Ti2CeSr2O7 (space group I4/mmm) was studied in r2SCAN+U, where its E_above_hull equals 27 meV atom⁻¹, its DOS at EF equals 0.21 per eV per atom, its bare electronic specific heat coefficient γ equals 5.9 mJ/(mol K²) and its density equals 5.55 g/cm³.

AuCuY2 (space group Fm-3m) was studied in r2SCAN, where its E_above_hull equals 32 meV atom⁻¹, its cohesive energy (E_coh) equals 4.46 eV atom⁻¹, its DOS at EF equals 0.52 per eV per atom, its bare electronic specific heat coefficient γ equals 4.92 mJ/(mol K²), its density equals 8.27 g/cm³ and its SOC-corrected formation energy equals -0.589 eV atom⁻¹.

Fe3Ga (space group I4/mmm) was studied in r2SCAN, where its E_above_hull equals 40 meV atom⁻¹, its cohesive energy (E_coh) equals 4.30 eV atom⁻¹, its DOS at EF equals 0.51 per eV per atom, its bare electronic specific heat coefficient γ equals 4.76 mJ/(mol K²) and its density equals 8.11 g/cm³.

W2U2C3 (space group C2/m) was studied in r2SCAN, where its E_above_hull equals 129 meV atom⁻¹, its cohesive energy (E_coh) equals 7.30 eV atom⁻¹, its DOS at EF equals 0.86 per eV per atom, its bare electronic specific heat coefficient γ equals 14.21 mJ/(mol K²), its density equals 14.53 g/cm³ and its SOC-corrected formation energy equals -0.225 eV atom⁻¹.

Ag4Ca5 (space group P2_1/c) was studied in r2SCAN, where its E_above_hull equals 12 meV atom⁻¹, its cohesive energy (E_coh) equals 2.71 eV atom⁻¹, its DOS at EF equals 0.57 per eV per atom, its bare electronic specific heat coefficient γ equals 12.06 mJ/(mol K²) and its density equals 4.17 g/cm³.

VMgCuO4 (space group Cmcm) was studied in r2SCAN, where its constant-volume heat capacity (Cv, 50 K) equals 23.1 J/(mol K), its constant-volume heat capacity (Cv, 100 K) equals 57.4 J/(mol K), its constant-volume heat capacity (Cv, 200 K) equals 107.1 J/(mol K), its constant-volume heat capacity (Cv, 298 K) equals 132.3 J/(mol K), its constant-volume heat capacity (Cv, 600 K) equals 160.3 J/(mol K) and its constant-volume heat capacity (Cv, 1000 K) equals 169.4 J/(mol K).

Ni2TiZrGe4 (space group P4mm) was studied in PBEsol+DMFT, where its Sommerfeld coefficient γ equals 13.264 mJ/(mol K²).

Ba5Pt2O9 (space group P321) was studied in r2SCAN, where its vibrational contribution to the entropy at 50 K equals 53 J/(mol K), its vibrational contribution to the entropy at 100 K equals 147 J/(mol K), its vibrational contribution to the entropy at 200 K equals 309 J/(mol K), its vibrational contribution to the entropy at 298 K equals 434 J/(mol K), its vibrational contribution to the entropy at 600 K equals 688 J/(mol K) and its vibrational contribution to the entropy at 1000 K equals 886 J/(mol K).

Within r2SCAN+rVV10, Sn2La5Sb2 (space group Cmce) is found to have an E_above_hull of 0.0 meV atom⁻¹, a cohesive energy (E_coh) of 4.92 eV atom⁻¹, a DOS at EF of 0.72 per eV per atom, a bare electronic specific heat coefficient γ of 15.21 mJ/(mol K²), a density of 6.58 g/cm³ and a SOC-corrected formation energy of -1.178 eV atom⁻¹.

Within r2SCAN, Cu9CaSr2 (space group R-3m) is found to have an E_above_hull of 81 meV atom⁻¹, a cohesive energy (E_coh) of 3.40 eV atom⁻¹, a DOS at EF of 0.46 per eV per atom, a bare electronic specific heat coefficient γ of 13.0 mJ/(mol K²) and a density of 6.48 g/cm³.

Within r2SCAN+U, NiN3O9 (space group Ima2) is found to have a vibrational contribution to the entropy at 50 K of 31 J/(mol K), a vibrational contribution to the entropy at 100 K of 87 J/(mol K), a vibrational contribution to the entropy at 200 K of 181 J/(mol K), a vibrational contribution to the entropy at 298 K of 252 J/(mol K), a vibrational contribution to the entropy at 600 K of 416 J/(mol K) and a vibrational contribution to the entropy at 1000 K of 562 J/(mol K).

Within r2SCAN, Co6TiZr5 (space group C2/m) is found to have an E_above_hull of 70 meV atom⁻¹, a cohesive energy (E_coh) of 5.39 eV atom⁻¹, a DOS at EF of 0.49 per eV per atom, a bare electronic specific heat coefficient γ of 13.8 mJ/(mol K²) and a density of 7.52 g/cm³.